First-principles data

MACE-MPA-0 (machine-learned potential) run on Ce2 Hf1 O6 (P-3m1) finished: volume of the unit cell (9 atoms) = 114.1 Å³, volume per atom = 12.67 Å³
HSEsol run on Ba2 Pb1 Se6 Si1 (C2) finished: unit-cell volume (20 atoms) = 604.7 Å³, volume per atom = 30.24 Å³
r2SCAN+rVV10 run on F4 Sc1 Tl1 (P4/mbm) finished: cell volume V (Z = 2) = 195.5 Å³
vdW-DF3-opt2 run on PrFe4P12 (Im-3) finished: unit cell volume (34 atoms) = 474.6 Å³